Simulation summary

amorphous Ge$_{36}$Si$_{29}$Se$_{28}$S$_{7}$ by r2SCAN with HSE06's shift (remark: a learned potential made the glass) -> refractive index at a wavelength of 1550 nm 3.340
amorphous S$_{30}$Sb$_{60}$Si$_{10}$ by r2SCAN with HSE06's shift (remark: a learned potential made the glass) -> refractive index at a wavelength of 1550 nm 4.565
amorphous As28Ge20Se28Te24 by r2SCAN with HSE06's shift (remark: a learned potential made the glass) -> refractive index at a wavelength of 1550 nm 3.452
amorphous Se$_{72}$S$_{14}$Si$_{8}$Ge$_{6}$ by r2SCAN with HSE06's shift (remark: a learned potential made the glass) -> refractive index at a wavelength of 1550 nm 2.352
amorphous Te$_{79}$Ag$_{21}$ by r2SCAN with HSE06's shift (remark: a learned potential made the glass) -> refractive index at a wavelength of 1550 nm 5.529
amorphous Te$_{66}$Sb$_{27}$P$_{7}$ by r2SCAN with HSE06's shift (remark: a learned potential made the glass) -> refractive index at a wavelength of 1550 nm 5.074